DFT results

[r2SCAN] Y3BS6 (Cmc21): effective mass of holes in the c direction = 0.61 m0, effective mass of holes in the a direction = 12 m0, hole mass along the b-axis = 29 m0
[r2SCAN] Ti₂FeCo (Fm3̄m): on-site magnetic moment m_Ti = -0.55 Bohr magnetons, on-site magnetic moment m_Fe = 1.46 Bohr magnetons, on-site magnetic moment m_Co = 1.32 Bohr magnetons